Formula & Space group & Functional & Mean Bader atomic volume of platinum [Å^3] & Mean Bader atomic volume of aluminum [Å^3] & Mean Bader atomic volume of silicon [Å^3] \\
\hline
Pt5Al2Si & Pbam & DFT (r2SCAN) & 19.6 & 5.1 & 7.8 \\